First-principles data

Formula  Method  Remark  Result  measured
tetragonal BaTiO$_{3}$(110) on a tetragonal Bi$_{2}$O$_{2}$Se(103) substrate  r²SCAN+rVV10 with HSE06 band edges  -  valence band discontinuity ΔE$_{v}$ (positive if higher in BaTiO$_{3}$) -1.69 eV; conduction band discontinuity ΔE$_{c}$ (positive if higher in BaTiO$_{3}$) 0.650 eV  -
cubic SrTiO$_{3}$(110) on an orthorhombic MoO$_{3}$(100) substrate  r²SCAN+rVV10 with HSE06 band edges  -  valence band discontinuity ΔE$_{v}$ (positive if higher in SrTiO$_{3}$) 2.15 eV; conduction band discontinuity ΔE$_{c}$ (positive if higher in SrTiO$_{3}$) 2.28 eV  -
chalcopyrite ZnSnSb$_{2}$(110) on a chalcopyrite CuInTe$_{2}$(110) substrate  r²SCAN+rVV10  not checked against measurements  valence band discontinuity ΔE$_{v}$ (positive if higher in ZnSnSb$_{2}$) 0.20 eV; conduction band discontinuity ΔE$_{c}$ (positive if higher in ZnSnSb$_{2}$) -0.03 eV  -
Fd-3m Si(100) on P42/nmc ZrO2(100)  r²SCAN+rVV10 with HSE06 band edges  -  valence band discontinuity ΔE$_{v}$ (positive if higher in Si) 4.31 eV; conduction band discontinuity ΔE$_{c}$ (positive if higher in Si) -0.270 eV  the interface of Si with ZrO2: valence band offset = 3.1 eV (Si's edge is the higher, photoemission), conduction band offset = 2 eV (ZrO2's edge is the higher, film, internal photoemission)